| crystal | space group | system | functional | remark | result | measured |
|---|---|---|---|---|---|---|
| LuNi2 | Imma | - | r²SCAN | - | ρ_calc 10.44 g/cm^3; cohesive energy 4.91 eV/atom; density of states at the Fermi level 0.744 per eV per atom | - |
| tetragonal Sc2AlN3 | I4/mmm, tetragonal | [110] axis strained uniaxially by +1% | GGA-PBE | - | lowest zone-centre optic mode frequency (negative when imaginary) -90.14 cm^-1 | - |
| monoclinic cobalt metaborate | C2/c, monoclinic | - | a test of r2SCAN+U's magnetic order (no splitting calculated) | - | average altermagnetic splitting ⟨ΔE⟩ from HSE06 0.000 eV | - |
| tetragonal Cd4CoI10 | I-4, tetragonal | - | r2SCAN+U | - | theoretical direct band gap 2.76 eV | - |
| cubic rubidium silver bismuth chloride | Fm-3m, cubic | - | LDA | - | theoretical Eg 1.53 eV | - |
| Sn2STe | - | 2D sheet, biaxially strained in plane by +2% | PET-OMat-S (machine-learned potential) | - | lowest zone-centre optic mode frequency (negative when imaginary) -109.4 cm^-1 | - |
| tetragonal CaRu2P2 | I4/mmm, tetragonal | - | PBEsol, at 300 K with vibrations | - | PBEsol volume at room temperature including vibrational effects 15.85 A^3/atom | - |
| NbGa3 | I4/mmm | - | PET-OMAD-S (machine-learned potential) | without LO-TO splitting | highest optical phonon frequency at Γ 236 cm^-1 | - |
| CsGaS2-mC16 | - | - | evGW0 from PBE | - | minimum direct band gap (evGW0) 5.29 eV | - |
| Ca3NSb | Pm-3m | - | GGA-PBEsol | - | bulk modulus B 62 GPa | - |
| tetragonal KYCo2O5 | P-42_1m, tetragonal | - | r2SCAN+U | - | V/N 12.3 A^3/atom | - |
| In2SeS | P-3m1 | sheet, 2 layers | PBE+D3 | - | cleavage energy Ecl 0.30 J m⁻² | - |
| cubic HfPtSi | F-43m, cubic | (001)-plane biaxial strain: +2.4% | GGA-PBEsol | - | average electron effective mass 1.23 mₑ | - |
| wurtzite zinc monoxide | P6_3mc, hexagonal | (0001)-plane biaxial strain: -1% | r²SCAN | - | average electron effective mass 0.19 mₑ | unstrained ZnO (hexagonal (C6v), P63mc): electron mass = 0.28 m_e (single crystal) |
| tetragonal copper monoxide | P4_2/mmc, tetragonal | - | r²SCAN | - | total magnetic moment per atom 0.00 μ_B/atom | - |
| BaIn2Te4 | P4/nbm | (100) surface | r2SCAN+rVV10 | - | E_surf 0.32 J m⁻² | - |
| rhombohedral TiMoC2 | R-3m, rhombohedral | - | r²SCAN | - | ρ_calc 6.85 g/cm^3; cohesive energy 6.91 eV/atom; density of states at the Fermi level 0.313 per eV per atom | - |
| purple plague (AuAl2) | Fm-3m | (111) surface, 6.9 Å film | r²SCAN | - | WF 4.43 eV | - |
| Ti2AsPCl2 | Pm | sheet, 1 layer | PBE+D3(BJ) | - | cleavage energy Ecl 0.42 J m⁻² | - |
| cubic tripotassium bismuthide | - | keeping the K3Sb lattice | r²SCAN | - | average nearest-neighbor distance ⟨dNN⟩ 3.663 angstrom; mean distance between the bismuth site and the 8 closest atoms 3.663 angstrom | - |
| rhombohedral LaRe2Ni9 | R-3m, rhombohedral | without spin polarization | r²SCAN | - | ρ_calc 11.37 g/cm^3; cohesive energy 5.07 eV/atom; density of states at the Fermi level 0.995 per eV per atom | - |
| triclinic BiCuF6 | P1, triclinic | - | r²SCAN | - | V/N 12.5 A^3/atom | - |
| orthorhombic K2Ti3O7 | Aem2, orthorhombic | gap: G0W0 | the Bethe-Salpeter equation (on r2SCAN's bands, from G0W0's gap) | - | theoretical excitation energy of the lowest bright exciton (using the G0W0 quasiparticle gap) 4.67 eV | - |
| hexagonal Li2CrH6 | P-62m, hexagonal | - | r²SCAN | - | ρ_calc 2.08 g/cm^3; energy above the lowest-energy combination of other phases 80 meV per atom; cohesive energy 2.46 eV/atom | - |
| wurtzite magnesium selenide | - | (0001)-plane biaxial strain: -2% | GGA-PBEsol | - | lowest zone-centre optic mode frequency (negative when imaginary) 49.73 cm^-1; average κL at room temperature 15.15 W m-1 K-1; basal-plane (⊥ c) lattice thermal conductivity at room temperature 14.23 W m-1 K-1; κL along the c axis at room temperature 16.97 W m-1 K-1; lattice thermal conductivity (κxx + κyy + κzz)/3 at room temperature with one isotope per element 16.10 W m-1 K-1 | - |
| tetragonal Ca4BiAs | I4mm, tetragonal | - | PBE+D3 | without LO-TO splitting | highest optical phonon frequency at Γ 232 cm^-1 | - |
| trigonal distrontium nitride | P-3m1, trigonal | - | phonons alone in r2SCAN, at 300 K | - | mean free path of conduction electrons at room temperature with the r2SCAN meta-GGA 49.7 nm | - |
| HfSiO4 | I41/amd | - | r²SCAN | - | ion-clamped dielectric constant 3.70 | HfSiO4 (phase not stated): electronic permittivity = 3.8 |
| cubic cobaltous oxide | Fm-3m, cubic | - | r2SCAN+U | - | theoretical direct band gap 3.13 eV | - |
| orthorhombic ZnPdPt2O6 | Cmmm, orthorhombic | - | PET-OMAD, Reuss's bound at 300 K (on a structure that the potential relaxed and DFT didn't) | - | MLIP-predicted bulk modulus (Reuss average) at room temperature 204 GPa | - |
| Fe2Pd5In | P4/mmm | - | r²SCAN | - | maximum local magnetic moment 3.39 μ_B; spontaneous magnetization 0.75 T; abs((N_↑ − N_↓)/(N_↑ + N_↓)) at EF 49 %; ferromagnetic stabilization energy relative to the lowest competing magnetic order 6 meV per magnetic atom | - |
| rock-salt barium monosulfide | - | (110)-plane biaxial strain: -1.6% | HSE06 | - | theoretical Eg 3.02 eV | unstrained BaS (rock salt, Fm-3m): band gap = 3.8 eV (indirect) |